DFT results

[r²SCAN+D4] P₄OS₄ (P2₁, No. 4): formation energy = -0.44 eV/atom
[r²SCAN+rVV10] CuAlSn₂P₄ (I-42m, No. 121): formation energy = -0.27 eV/atom
[r²SCAN+rVV10] ThSn₂S₄ (I-42d, No. 122): formation energy = -1.16 eV/atom
[PBEsol] Ti2VC2N (I4mm): formation energy = -1.12 eV/atom